According to DFT-PBEsol, La8Bi2Te4SeS [C2/m] has a volume of the conventional unit cell of 1012 Å³ and a number of formula units Z of 2.
According to HSE06+D3(BJ), C18H10Cl2As2O4 [P21/c] has a volume of the conventional unit cell of 815.5 Å³ and a number of atoms in the cell of 72.